{"formula": "tetragonal AlZn2AgTe4", "sg": "I-42m", "xc": "r²SCAN+rVV10", "square root of the c-axis mean-square displacement (MSD) of Te at 298 K [angstrom]": 0.113, "root mean square atomic displacement (Te, ⊥ c, 298 K) [angstrom]": 0.111}
{"formula": "orthorhombic V2MnRb2O6Cl2", "sg": "Iba2", "xc": "r²SCAN+U", "average atomic basin volume of rubidium from Bader analysis [Å3]": 27.2, "average atomic basin volume of manganese from Bader analysis [Å3]": 11.4, "average atomic basin volume of vanadium from Bader analysis [Å3]": 7.7, "average atomic basin volume of oxygen from Bader analysis [Å3]": 17.8, "average atomic basin volume of chlorine from Bader analysis [Å3]": 31.5}
{"formula": "murdochite-type MnMg6O8", "case": "at T = 300 K", "xc": "r²SCAN+U", "lattice heat conductivity [W/m-K]": 17, "isotope-pure lattice thermal conductivity (LTC) [W/m-K]": 17, "lattice thermal conductivity at a grain size of 100 nm [W/m-K]": 10, "lattice heat diffusivity [mm²/s]": 5.5, "isochoric heat capacity Cv [MJ/(m³ K)]": 3.07, "heat-capacity-weighted anharmonic phonon linewidth as a percentage of frequency": 0.88}
{"formula": "tetragonal AgPd9Mg2", "sg": "P4/mmm", "xc": "r2SCAN", "average partial charge on magnesium by Bader partitioning [e]": 1.62, "average partial charge on palladium by Bader partitioning [e]": -0.38, "average partial charge on silver by Bader partitioning [e]": 0.17}
{"formula": "In0.6875Ga0.3125As0.8125P0.1875/Al0.4375In0.5625P heterojunction (substrate: InP(001))", "xc": "HSE06 + SOC", "conduction band offset of Al0.4375In0.5625P with respect to In0.6875Ga0.3125As0.8125P0.1875 [eV]": 0.712, "valence band offset of In0.6875Ga0.3125As0.8125P0.1875 with respect to Al0.4375In0.5625P [eV]": 0.467, "calculated bandgap of In0.6875Ga0.3125As0.8125P0.1875 [eV]": 0.660, "calculated bandgap of Al0.4375In0.5625P [eV]": 1.84}
{"formula": "rhombohedral CuFeP2O8", "sg": "R3", "xc": "r²SCAN+U shifted to the HSE06 gap", "calculated optical absorption onset relative to E_g [eV]": 0.14, "direct absorption onset at α = 10 μm⁻¹ [eV]": 1.18, "α_dir(589 nm) [per μm]": 26, "η_max of an ideal 0.5 μm thick solar cell (direct transitions only) [%]": 27.6}
{"formula": "cubic GaCuPt6", "sg": "Fm-3m", "xc": "r2SCAN", "ε_2^inter(3 eV)": 14, "ε_2^inter(5 eV)": 6.0}
{"formula": "monoclinic Ga5Y2", "sg": "C2/m", "xc": "r2SCAN", "Y 4d partial density of states at the Fermi level per eV per Y atom": 0.48, "Ga 4s partial density of states at the Fermi level per eV per Ga atom": 0.011, "Ga 4p partial density of states at the Fermi level per eV per Ga atom": 0.13}
{"formula": "trigonal CrAgRb2Cl6", "sg": "P-3m1", "xc": "HSE06", "max. abs. magnetic moment per Cr atom (within atomic spheres) [μB]": 2.79}
{"formula": "monoclinic SiP2O7", "sg": "P21/c", "case": "electrons", "xc": "HSE06 + SOC", "Seebeck coefficient at 300 K and a carrier concentration of 1e+18 cm⁻³ [uV/K]": -409, "Seebeck coefficient at 300 K and a carrier concentration of 1e+19 cm⁻³ [uV/K]": -218, "Seebeck coefficient at 300 K and a carrier concentration of 1e+20 cm⁻³ [uV/K]": -72}
{"formula": "MgZn2-type Fe2Sc", "xc": "r²SCAN+DMFT at 600 K with a fixed double counting, paramagnetic", "paramagnetic DMFT band gap [eV]": 0.0, "largest DMFT instantaneous on-site magnetic moment (z component) [μB]": 2.00, "long-time μ_loc (DMFT) [μB]": 0.92}
{"formula": "orthorhombic InOBr", "sg": "Pmmn", "case": "at T = 300 K", "xc": "r²SCAN+rVV10", "lattice heat conductivity [W/m-K]": 5.0, "isotope-pure lattice thermal conductivity (LTC) [W/m-K]": 5.0, "lattice thermal conductivity at a grain size of 100 nm [W/m-K]": 3.5, "lattice heat diffusivity [mm²/s]": 2.9, "isochoric heat capacity Cv [MJ/(m³ K)]": 1.70, "heat-capacity-weighted anharmonic phonon linewidth as a percentage of frequency": 2.7}